Computed values

According to DFT-r2SCAN, NaCaB₅O₉ (No. 14) has an elastic shear modulus of 31.9 GPa, an elastic modulus of 81.1 GPa, a transverse contraction ratio of 0.27, a theoretical density of 2.64 g cm⁻³, a bulk modulus of 54.9 GPa and an elastic anisotropy index Aᵁ of 1.6. Experiment gives it a density of 2.601 g/cm³ (calculated from X-ray cell).
At the DFT-r2SCAN level, Zr2Ni2IrPtAl2 (P-4m2) shows an atomic volume of 15.4 A^3/atom.
According to DFT-r2SCAN, BaSr₂Y₆O₁₂ (No. 174) (calculated at 600 K) has a phonon frequency below which 50% of the heat is carried for a grain size of 100 nm of 92 1/cm and a phonon frequency below which 90% of the heat is carried for a grain size of 100 nm of 238 1/cm.
At the DFT-r2SCAN level, NiPdVSe₄ (No. 74) shows an average net Bader charge per Ni atom of 0.54 e, an average net Bader charge per Pd atom of 0.15 e, an average net Bader charge per V atom of 1.38 e and an average net Bader charge per Se atom of -0.52 e.
At the r2SCAN+rVV10 shifted to the HSE06 gap level, NH4HPO3F (P-1) shows a RI (long-wavelength limit) of 1.51, an ε∞ of 2.27, a n(589 nm) of 1.52, a double refraction at long wavelengths of 0.056, an optical anisotropy Δn (589 nm) of 0.058 and a νd of 91.
According to DFT-HSE06, the (001) surface of SrAu2P4 (Fddd) (ending in half a plane of Sr over AuP2, from the bulk band edges) has a surface electron affinity χ of 2.47 eV.
According to DFT-r2SCAN, the (100) Ba₂Pd₄In₃Sn surface (No. 115) (BaPd₂InSn-terminated, with BaPd₂In₂ beneath) has a work function Φ of 3.50 eV.
According to DFT-r2SCAN, CrRh₂Se₄ (No. 12) has a calculated bandgap energy of 0.00 eV.